Simulation summary

Within r²SCAN, Dy2CdGe2 (P4/mbm) is found to have an elastic stiffness C11 of 123 GPa, an elastic stiffness C12 of 57.6 GPa, an elastic stiffness C13 of 61.0 GPa, an elastic stiffness C33 of 139 GPa, an elastic stiffness C44 of 76.9 GPa and an elastic stiffness C66 of 60.9 GPa.

Sr2Ru2GeN (Immm) was studied in r²SCAN, where its elastic stiffness C44 equals 16.4 GPa, its elastic stiffness C55 equals 19.0 GPa and its elastic stiffness C66 equals 53.9 GPa.

Within r2SCAN and HSE06, Gd3MnGaS7 (P6_3) is found to have an elastic stiffness C11 of 111 GPa, an elastic stiffness C12 of 34.0 GPa, an elastic stiffness C13 of 44.4 GPa, an elastic stiffness C33 of 92.9 GPa and an elastic stiffness C44 of 41.1 GPa.

Within r2SCAN+rVV10, In3SbTe2 (indium antimony telluride) (I4/mmm) is found to have an elastic stiffness C11 of 86.2 GPa, an elastic stiffness C12 of 46.8 GPa, an elastic stiffness C13 of 28.4 GPa, an elastic stiffness C33 of 104 GPa, an elastic stiffness C44 of 20.6 GPa and an elastic stiffness C66 of 40.1 GPa.